First-principles data

Q: What does r2SCAN meta-GGA give for alpha-AgSbS2 in C2/c?
A: The elastic modulus c11 is 52.5 GPa, the elastic modulus c12 is 21.8 GPa, the elastic modulus c13 is 24.3 GPa, the elastic modulus c22 is 25.1 GPa, the elastic modulus c23 is 18.1 GPa and the elastic modulus c33 is 48.1 GPa.

Q: What does r2SCAN meta-GGA give for Zr3PdIn4 in P4/mmm?
A: The elastic modulus c11 is 165 GPa, the elastic modulus c12 is 68.0 GPa, the elastic modulus c13 is 87.0 GPa, the elastic modulus c33 is 146 GPa, the elastic modulus c44 is 80.5 GPa and the elastic modulus c66 is 41.8 GPa.

Task: estimate the r2SCAN meta-GGA result for Y₂ZnTiO₆ in P2₁/c.
Answer: elastic modulus c46 4.0 GPa

Task: estimate the r²SCAN+rVV10 result for Cu₂MoSe₄ in I4̄2m.
Answer: elastic modulus c11 100 GPa, elastic modulus c12 15.1 GPa, elastic modulus c13 12.8 GPa, elastic modulus c33 30.6 GPa, elastic modulus c44 12.4 GPa and elastic modulus c66 23.5 GPa